Simulation summary

MnHg2F8 (space group C2/m, monoclinic) was studied in r²SCAN+U, where its m_e* (2° from a*) equals 1.5 m0, its effective mass of electrons along the crystallographic b axis equals 2.5 m0 and its electron effective mass in a direction tilted 2 degrees from the c axis equals 4.7 m0.